compound  space group  theory  bulk modulus [GPa]  measured
BaMn2Fe4O11  Cc  r2SCAN+U  167  -
La2Ni2In3  C2/m, #12  DFT (r2SCAN)  74  -
CIPS (copper indium phosphorus sulfide)  Cc, #9  r2SCAN+rVV10  34  -
1T-zirconium(IV) selenide  P-3m1, #164  r2SCAN+rVV10  34  -
V4Al41  F-43m, #216  DFT (r2SCAN)  96  -
RuTaO4  I41md, #109  DFT (r2SCAN)  253  -
Sr8Cr7O28(SO4)  P1, #1  DFT (r2SCAN)  62  -
LaFe2PN  Cmcm, #63  DFT (r2SCAN)  132  -
α-caesium chloride  -  PET-OMAD, Reuss's bound at 300 K, on a structure that the potential relaxed and DFT didn't  14  bulk modulus = 18.2 GPa (isothermal, zero pressure)
Ca2InRhO6  P21/c, #14  DFT (r2SCAN)  157  -
CaMgPtGe2  I-4m2, #119  DFT (PBEsol)  85  -
W6AlGe  Pm-3, #200  DFT (r2SCAN)  276  -
Nb3Bi  P4/nmm, #129  DFT (r2SCAN)  62  -
BaPtInGe2  I4mm, #107  PET-MAD-S 1.6 (machine-learned potential)  77  -
HfVO4  I41md  r2SCAN+U  177  -
ordered Mg0.25Cd0.75Se  P-43m, #215  r2SCAN+rVV10  53  -
MgB4  Pnma  r2SCAN+rVV10  166  -
barium digermanide  P6/mmm, #191  MACE-MPA-0 (machine-learned potential)  43  -
Zr4GaGe  P4/mcc, #124  DFT (r2SCAN)  119  -
YAgAu2Zn2  P-3m1, #164  DFT (r2SCAN)  102  -
spinel-type potassium mercuricyanide  -  B3LYP  15  -
half-Heusler ErPtBi  -  DFT (r2SCAN)  102  -
IrSn3  Cmce  DFT (r2SCAN)  99  -
cubic cadmium peroxide  Pa-3, #205  DFT (r2SCAN)  126  -